Calculated properties

| Crystal | Symmetry | Functional | Result |
|---|---|---|---|
| ZrZnBi | I4/mmm | r²SCAN | unit-cell volume 273.4 Å³; number of formula units Z 4 |
| orthorhombic PrNiP₄ | Pbam | GGA-PBE | unit-cell volume (Z = 4) 470.2 Å³ |